Computed values

Ru3Si in P4/mmm; PBEsol+DMFT; electronic specific heat coefficient 7.624 mJ/(mol K²)
Co3Pt3Ni2 in Fmmm; PBEsol+DMFT; electronic specific heat coefficient 257.68 mJ/(mol K²)
NbMoSe2Te2 in P3m1; PBEsol+DMFT; electronic specific heat coefficient 11.478 mJ/(mol K²)
CrFe5Pt in R3m; PBEsol+DMFT; electronic specific heat coefficient 104.51 mJ/(mol K²)
InRu2Al3 in P4/mmm; PBEsol+DMFT; electronic specific heat coefficient 4.548 mJ/(mol K²)
Ti2CoAl3 in P4/mmm; PBEsol+DMFT; electronic specific heat coefficient 17.526 mJ/(mol K²)
RhPt2Ni2Al5 in P4/mmm; PBEsol+DMFT; electronic specific heat coefficient 8.38 mJ/(mol K²)
La2PdCdSb2O2 in P-4m2, on the lattice of La2PdZnSb2O2; PBEsol+DMFT; electronic specific heat coefficient 5.000 mJ/(mol K²)